Simulation summary

DFT (r2SCAN) predicts that La$_{2}$SeO (P4/mmm) has a cell volume per atom of 23.5 Å³ per atom.
DFT (r2SCAN) predicts that ScNbSb (I4/mmm) has an imaginary part of the interband dielectric function at 0.5 eV of 65, an imaginary part of the interband dielectric function at 0.75 eV of 42, an imaginary part of the interband dielectric function at 1 eV of 22, an imaginary part of the interband dielectric function at 1.25 eV of 23, an imaginary part of the interband dielectric function at 1.5 eV of 23 and an imaginary part of the interband dielectric function at 2 eV of 20.
DFT (r2SCAN) predicts that La3Ag3Ga2 (Cmcm) has a cell volume per atom of 25.2 Å³ per atom.
DFT (r2SCAN) gives Y$_{2}$MnPt$_{3}$Al$_{4}$ (P$\bar{4}$m2) an average Bader volume of Y of 15.6 Å3, an average Bader volume of Mn of 17.0 Å3, an average Bader volume of Pt of 33.8 Å3 and an average Bader volume of Al of 8.4 Å3.
DFT (LDA) gives SrCu$_{2}$O$_{2}$ (I4$_{1}$/amd) (remark: doubtful: the differences between the cells may be largely numerical noise or rounding) an electron band mass of 1.15 mₑ.
r2SCAN+rVV10 gives 2H-NbSe2 (P63/mmc) a heat of formation of -1.01 eV atom⁻¹.
hybrid DFT (HSE06) predicts that Li as an interstitial at the interface of Ge on Si(001) (1.69×10¹⁴ per cm²) has a segregation energy relative to bulk silicon of -0.01 eV, a segregation energy relative to bulk germanium of -0.09 eV and an impurity energy in bulk germanium relative to bulk silicon of 0.08 eV.
In the lab, B2O3 (amorphous) shows a density of 1812 kg/m³ (298 K). In the lab, B2O3 (phase not stated) shows a cohesive energy of 6.467 eV per atom (heats of formation). DFT (r2SCAN) predicts that B$_{2}$O$_{3}$ (P6$_{3}$/mcm) has a mass density of 1.98 g/cm³ and an atomization energy per atom of 6.67 eV atom⁻¹.